DFT results

With the Bethe-Salpeter equation (on r2SCAN's bands), we obtain for calomel (dimercury dichloride) a BSE binding energy of the lowest singlet exciton of 0.590 eV, an E(first bright exciton) − E(S_1) of 0.000 meV, an E(first non-dark singlet) − E(S_1) of 0.000 meV, a first bright exciton's total oscillator strength of 13.19 per nm³, a polarization-maximized oscillator strength of the lowest bright excitonic transition of 39.6 per nm³ and an energy of the lowest singlet exciton relative to the lowest triplet of 516.1 meV.
With the Bethe-Salpeter equation (on r2SCAN's bands), we obtain for O3-NaScO2 a BSE binding energy of the lowest singlet exciton of 1.317 eV, an energy of the first bright exciton relative to the lowest singlet of 0.000 meV, a first bright exciton's total oscillator strength of 1.51 per nm³, a polarization-maximized oscillator strength of the lowest bright excitonic transition of 2.3 per nm³ and an energy of the lowest singlet exciton relative to the lowest triplet of 166.1 meV.
With the Bethe-Salpeter equation (on r2SCAN's bands), we obtain for SiHBr (No. 12) a BSE binding energy of the lowest singlet exciton of 0.866 eV, an E(first bright exciton) − E(S_1) of 0.000 meV, a first bright exciton's total oscillator strength of 1.39 per nm³, a polarization-maximized oscillator strength of the lowest bright excitonic transition of 4.2 per nm³ and an energy of the lowest singlet exciton relative to the lowest triplet of 221.8 meV.
With the Bethe-Salpeter equation (on r2SCAN's bands), we obtain for B8 barium monoxide (gap: G0W0) a BSE binding energy of the lowest singlet exciton of 0.371 eV, an E(first bright exciton) − E(S_1) of 25 meV, an E(first non-dark singlet) − E(S_1) of 25 meV, a first bright exciton's total oscillator strength of 0.67 per nm³, a polarization-maximized oscillator strength of the lowest bright excitonic transition of 2.0 per nm³ and an energy of the lowest singlet exciton relative to the lowest triplet of 17.5 meV. Experimentally, BaO (Fm-3m) has an exciton binding energy of 56 meV.
With the Bethe-Salpeter equation (on r2SCAN's bands), we obtain for RbLi4F5 (No. 141) a BSE binding energy of the lowest singlet exciton of 1.774 eV, an E(first bright exciton) − E(S_1) of 0.000 meV, an E(first non-dark singlet) − E(S_1) of 0.000 meV, a first bright exciton's total oscillator strength of 4.23 per nm³, a polarization-maximized oscillator strength of the lowest bright excitonic transition of 12.7 per nm³ and an energy of the lowest singlet exciton relative to the lowest triplet of 309.6 meV.
Calculations on Li3NbO4 (P-43m) with the Bethe-Salpeter equation (on r2SCAN's bands) yield a BSE binding energy of the lowest singlet exciton of 2.493 eV, an E(first bright exciton) − E(S_1) of 154 meV, an E(first non-dark singlet) − E(S_1) of 154 meV, a first bright exciton's total oscillator strength of 0.28 per nm³, a polarization-maximized oscillator strength of the lowest bright excitonic transition of 0.3 per nm³ and an energy of the lowest singlet exciton relative to the lowest triplet of 417.0 meV.
With the Bethe-Salpeter equation (on r2SCAN's bands), we obtain for NaAg(NO3)2 (No. 148) a BSE binding energy of the lowest singlet exciton of 2.245 eV, an E(first bright exciton) − E(S_1) of 1019 meV, a first bright exciton's total oscillator strength of 1.81 per nm³, a polarization-maximized oscillator strength of the lowest bright excitonic transition of 2.7 per nm³ and an energy of the lowest singlet exciton relative to the lowest triplet of 367.5 meV.
Calculations on SrMg2MoN4 (No. 121) (gap: HSE06) with the Bethe-Salpeter equation (on r2SCAN's bands) yield a BSE binding energy of the lowest singlet exciton of 0.450 eV, an E(first bright exciton) − E(S_1) of 0.000 meV, an E(first non-dark singlet) − E(S_1) of 0.000 meV, a first bright exciton's total oscillator strength of 0.45 per nm³, a polarization-maximized oscillator strength of the lowest bright excitonic transition of 0.7 per nm³ and an energy of the lowest singlet exciton relative to the lowest triplet of 107.6 meV.
With the Bethe-Salpeter equation (on r2SCAN's bands), we obtain for CsTa(PO4)2 (No. 11) (gap: G0W0) a BSE binding energy of the lowest singlet exciton of 1.315 eV, an E(first bright exciton) − E(S_1) of 42 meV, an E(first non-dark singlet) − E(S_1) of 42 meV, a first bright exciton's total oscillator strength of 0.23 per nm³, a polarization-maximized oscillator strength of the lowest bright excitonic transition of 0.7 per nm³ and an energy of the lowest singlet exciton relative to the lowest triplet of 272.9 meV.
Calculations on clinocervantite (antimony(III,V) oxide) with the Bethe-Salpeter equation (on r2SCAN's bands) yield a BSE binding energy of the lowest singlet exciton of 0.339 eV and an energy of the lowest singlet exciton relative to the lowest triplet of 68.2 meV.
Calculations on CsLa2I5 (I4/mcm) (gap: HSE06) with the Bethe-Salpeter equation (on r2SCAN's bands) yield a BSE binding energy of the lowest singlet exciton of 0.339 eV, an E(first bright exciton) − E(S_1) of 129 meV, a first bright exciton's total oscillator strength of 0.88 per nm³, a polarization-maximized oscillator strength of the lowest bright excitonic transition of 1.3 per nm³ and an energy of the lowest singlet exciton relative to the lowest triplet of 102.9 meV.
Calculations on Zn6SiO8 (No. 111) with the Bethe-Salpeter equation (on r2SCAN's bands) yield a BSE binding energy of the lowest singlet exciton of 0.344 eV and an E(first bright exciton) − E(S_1) of 0.000 meV.
Calculations on SrHF (F-43m) with the Bethe-Salpeter equation (on r2SCAN's bands) yield a BSE binding energy of the lowest singlet exciton of 1.709 eV, an E(first bright exciton) − E(S_1) of 0.000 meV, an E(first non-dark singlet) − E(S_1) of 0.000 meV, a first bright exciton's total oscillator strength of 6.35 per nm³, a polarization-maximized oscillator strength of the lowest bright excitonic transition of 6.3 per nm³ and an energy of the lowest singlet exciton relative to the lowest triplet of 442.9 meV.
Calculations on CsLiCl2 (No. 129) with the Bethe-Salpeter equation (on r2SCAN's bands) yield a BSE binding energy of the lowest singlet exciton of 1.009 eV, an E(first bright exciton) − E(S_1) of 0.000 meV, an E(first non-dark singlet) − E(S_1) of 0.000 meV, a first bright exciton's total oscillator strength of 7.87 per nm³, a polarization-maximized oscillator strength of the lowest bright excitonic transition of 11.8 per nm³ and an energy of the lowest singlet exciton relative to the lowest triplet of 244.9 meV.
With the Bethe-Salpeter equation (on r2SCAN's bands), we obtain for GeSiS4 (No. 82) a BSE binding energy of the lowest singlet exciton of 0.492 eV, an E(first bright exciton) − E(S_1) of 0.000 meV, a first bright exciton's total oscillator strength of 0.36 per nm³, a polarization-maximized oscillator strength of the lowest bright excitonic transition of 0.5 per nm³ and an energy of the lowest singlet exciton relative to the lowest triplet of 220.3 meV.
Calculations on Ba2TiSiO6 (Cm) with the Bethe-Salpeter equation (on r2SCAN's bands) yield a BSE binding energy of the lowest singlet exciton of 1.659 eV, an E(first bright exciton) − E(S_1) of 379 meV, a first bright exciton's total oscillator strength of 0.24 per nm³ and an energy of the lowest singlet exciton relative to the lowest triplet of 198.5 meV.
Calculations on Li2GeSiO4 (No. 8) (gap: G0W0) with the Bethe-Salpeter equation (on r2SCAN's bands) yield a BSE binding energy of the lowest singlet exciton of 1.377 eV, an E(first bright exciton) − E(S_1) of 0.000 meV, an E(first non-dark singlet) − E(S_1) of 0.000 meV, a first bright exciton's total oscillator strength of 2.22 per nm³, a polarization-maximized oscillator strength of the lowest bright excitonic transition of 6.7 per nm³ and an energy of the lowest singlet exciton relative to the lowest triplet of 1291.1 meV.
With the Bethe-Salpeter equation (on r2SCAN's bands), we obtain for In2(BF4)F (No. 2) (gap: G0W0) a BSE binding energy of the lowest singlet exciton of 0.800 eV, an E(first bright exciton) − E(S_1) of 0.000 meV, an E(first non-dark singlet) − E(S_1) of 0.000 meV, a first bright exciton's total oscillator strength of 2.41 per nm³, a polarization-maximized oscillator strength of the lowest bright excitonic transition of 7.2 per nm³ and an energy of the lowest singlet exciton relative to the lowest triplet of 715.2 meV.
Calculations on K3TaO4 (C2/m) (gap: G0W0) with the Bethe-Salpeter equation (on r2SCAN's bands) yield a BSE binding energy of the lowest singlet exciton of 1.325 eV, an E(first non-dark singlet) − E(S_1) of 115 meV and an energy of the lowest singlet exciton relative to the lowest triplet of 472.2 meV.
Calculations on RbO2H (No. 36) with the Bethe-Salpeter equation (on r2SCAN's bands) yield a BSE binding energy of the lowest singlet exciton of 3.084 eV, an E(first bright exciton) − E(S_1) of 1152 meV, a first bright exciton's total oscillator strength of 0.18 per nm³, a polarization-maximized oscillator strength of the lowest bright excitonic transition of 0.5 per nm³ and a singlet-triplet splitting of the lowest excitons of 1173.7 meV.
Calculations on LiRaSF (No. 129) (gap: HSE06) with the Bethe-Salpeter equation (on r2SCAN's bands) yield a BSE binding energy of the lowest singlet exciton of 0.628 eV, an E(first bright exciton) − E(S_1) of 176 meV, a first bright exciton's total oscillator strength of 1.41 per nm³, a polarization-maximized oscillator strength of the lowest bright excitonic transition of 2.1 per nm³ and an energy of the lowest singlet exciton relative to the lowest triplet of 133.0 meV.
Calculations on delafossite AgScO2 (R-3m) with the Bethe-Salpeter equation (on r2SCAN's bands) yield a BSE binding energy of the lowest singlet exciton of 0.348 eV, an E(first bright exciton) − E(S_1) of 0.000 meV, an E(first non-dark singlet) − E(S_1) of 0.000 meV, a first bright exciton's total oscillator strength of 10.36 per nm³, a polarization-maximized oscillator strength of the lowest bright excitonic transition of 15.5 per nm³ and an energy of the lowest singlet exciton relative to the lowest triplet of 82.5 meV.
With the Bethe-Salpeter equation (on r2SCAN's bands), we obtain for Na3LuI6 (C2) a BSE binding energy of the lowest singlet exciton of 1.006 eV, an E(first bright exciton) − E(S_1) of 297 meV and an energy of the lowest singlet exciton relative to the lowest triplet of 142.8 meV.
Calculations on KNaH2 (No. 166) with the Bethe-Salpeter equation (on r2SCAN's bands) yield a BSE binding energy of the lowest singlet exciton of 1.106 eV, an E(first bright exciton) − E(S_1) of 0.000 meV, a first bright exciton's total oscillator strength of 11.23 per nm³, a polarization-maximized oscillator strength of the lowest bright excitonic transition of 16.8 per nm³ and an energy of the lowest singlet exciton relative to the lowest triplet of 386.9 meV.